We ran r²SCAN on the Ag_Ni defect in Pt7Ni [Fm-3m, cubic] (1/4 substitution) and found that its substitution energy is 0.0 eV. We ran r²SCAN on the Si_B defect (site 3 of 3) in AlB6N7 [C2, monoclinic] (1/24 substitution) and found that its substitution energy is 4.0 eV. When the As_Se defect (site 7 of 8) in Ta2WMoSe8 [P1, triclinic] (1/16 substitution) is calculated with HSE (remark: doubtful: it includes the strain energy of another functional's geometry), the substitution energy is 1.7 eV. We ran BLYP on the Sb_Te defect in MgCd3Te4 [P-43m, cubic] (1/16 substitution) (remark: doubtful: it includes the strain energy of another functional's geometry) and found that its substitution energy is 1.7 eV. We ran PET-MAD-S 1.6 (machine-learned potential) on Sb substituting for Al in Al [I4/mmm] (1 in 36) and found that its substitution energy is 1.2 eV. We ran SOGGA11 on the Ge_Nb defect in Nb2O5 [P-1, triclinic] (1/8 substitution) (remark: doubtful: it includes the strain energy of another functional's geometry) and found that its substitution energy is 6.5 eV. We ran GGA-PBEsol on the Li_Zn defect (next to 2 Pd and 10 Zn) in PdZn8 [I4/mmm, tetragonal] (1/24 substitution) and found that its substitution energy is -0.7 eV. We ran N12 on the Au_Fe defect in FeNi5 [Amm2, orthorhombic] (1/6 substitution) (remark: doubtful: it includes the strain energy of another functional's geometry) and found that its substitution energy is 0.8 eV.